DFT results

BaPdO3 (space group P63cm) by HSE06 → ε_inf 5.09, refractive index 2.26, Δn 0.739, sub-gap reflectivity R 0.149, electronic polarizability 10.4 Å³ per formula unit
cation-ordered rock-salt lithium orthoniobate by HSE06 → ε_inf 3.55, refractive index 1.88, Δn 0.000, sub-gap reflectivity R 0.094, electronic polarizability 8.12 Å³ per formula unit
LaBiV2O8 (space group I-4m2) by HSE06 → ε_inf 4.34, refractive index 2.08, Δn 0.255, sub-gap reflectivity R 0.124, electronic polarizability 22.3 Å³ per formula unit
Ag2Cr3Hf4Si3O24 (space group C2) by r2SCAN → ε_inf 3.74, wavenumber of the softest optical phonon 30 1/cm, maximum zone-center phonon frequency with LO-TO splitting 1106 1/cm, highest principal index of refraction 1.96, largest principal component of the Born dynamical charge on hafnium 6.82 e